Co2PtNi3 (R-3m) by MACE-MPA-0 (machine-learned potential) → unit cell volume (hexagonal axes, 36 atoms) 426.5 Å³
CsRb3Cr2O8 (P-3m1) by r²SCAN → unit cell volume 293.4 Å³, number of formula units Z 1
Rb2PdF2Cl2 (Pmm2) by r²SCAN → unit cell volume (Z = 1) 180.4 Å³
MgHg3O4 (Cmcm) by MACE-MPA-0 (machine-learned potential) (remark: doubtful: it relaxed to a cell whose proportions differ from the given one's by over 8%) → unit cell volume 557.5 Å³, number of formula units Z 4
BaSrZr2Se6 (P-6m2) by GGA-PBEsol → unit cell volume (10 atoms) 268.4 Å³
InGa3As2P2 (Pmm2) by GFN1-xTB (tight binding) → unit cell volume 188.9 Å³, number of atoms in the cell 8
neptunium trisulfide (NpS3) (P21/m) by r²SCAN → unit cell volume (8 atoms) 197.9 Å³
monocalcium aluminate (CaAl2O4) (I-4) by r²SCAN → unit cell volume (14 atoms) 190.7 Å³
RbClF (I4/mmm) by SevenNet-l3i5 (machine-learned potential) → unit cell volume (Z = 4) 314.5 Å³, volume per atom 26.21 Å³
Ti2InB2 (Cmmm) by r²SCAN → unit cell volume 126.4 Å³, number of formula units Z 2
marcasite-type OsP2 (Pnnm) by PBE0 → unit cell volume (Z = 2) 87.18 Å³
Na3TaNb2O9 (Cmmm) by GGA-PBEsol → unit cell volume 368.3 Å³, number of atoms in the cell 30